Computed values

DFT-r2SCAN run on Sc5Zn4In (P4/mmm, #123) finished: formation energy per atom = -0.4 eV atom⁻¹
DFT-r2SCAN run on CsK2NbO4 (I-42m, #121) finished: n(O 2p) per atom summed over filled states = 5.0, occupied O 2p band centre relative to the VBM = -0.95 eV
r2SCAN+rVV10 run on C20H28N6O6S2 (P-1, #2) finished: hole effective mass along b = 4.8 m₀, hole effective mass mh* at 15° from the (100) normal = 14 m₀
DFT-r2SCAN run on CsAuI4O12 (P-1, #2) finished: hole effective mass at 16° from [1−10] = 5.2 m₀, hole effective mass at 14° from [110] = 11 m₀, effective hole mass along a direction tilted 20° from the c axis = 21 m₀
r2SCAN+U run on Rb2Cr2O(AsO4)2 (Pnma) finished: hole effective mass along b = 2.0 m₀
r2SCAN+rVV10 shifted to the HSE06 gap run on Sr3SnCl8 (I4/mmm, #139) finished: refractive index in the long-wavelength limit = 1.84, high-frequency dielectric constant = 3.40, real refractive index (589 nm) = 1.89, long-wavelength refractive-index anisotropy = 0.001, double refraction for 589 nm light = 0.002, Abbe number (νd) = 27
r2SCAN+rVV10 run on kesterite-type Cu2ZnSiTe4 finished: formation energy per atom = -0.2 eV atom⁻¹
DFT-r2SCAN run on AgAsS (Pnma, #62), T = 300 K finished: median group velocity of heat-carrying phonons along the direction of highest thermal conductivity = 1.7 km s⁻¹, median phonon scattering time for heat-carrying modes in the direction of best heat conduction = 3.5 ps